Simulation summary

SnPb3 (Pm-3m, no. 221) by r2SCAN+rVV10 => cell volume (Z = 1) 118.9 Å³
NiFe3C (Pm-3m, no. 221) by DFT-LDA => cell volume (Z = 1) 49.27 Å³
Ba2YNbO5(O2) (Cm) by r2SCAN meta-GGA => cell volume 322.1 Å³, number of atoms in the cell 22
TlPd2Li (I4/mmm, no. 139) by r2SCAN meta-GGA => cell volume (Z = 2) 129.1 Å³
MgKSb (P4/nmm, no. 129) by DFT (PBE) => cell volume (6 atoms) 195.2 Å³, volume per atom 32.54 Å³
Bi2GaAl (P3m1, no. 156) by DFT (PBE) => cell volume 133.6 Å³, number of formula units Z 1
As2TeSe2 (Pmn21) by r2SCAN meta-GGA => cell volume 323.7 Å³, number of formula units Z 2
C15 Rh2Y by DFT (PBEsol) => cell volume 413.1 Å³, number of atoms in the cell 24, volume per atom 17.21 Å³
Si3CCl7 (C2/c, no. 15) by r2SCAN+rVV10 => cell volume 2157 Å³, number of formula units Z 8
Ba6SnN2Te (P-6m2) by r2SCAN+rVV10 => cell volume 330.3 Å³, number of atoms in the cell 10
Mg2Cd (Cmcm) by DFT (PBE) => cell volume (Z = 4) 260.0 Å³
Mo2CoNi2Si4 (P3m1) by r2SCAN meta-GGA => cell volume 124.6 Å³, number of atoms in the cell 9, volume per atom 13.84 Å³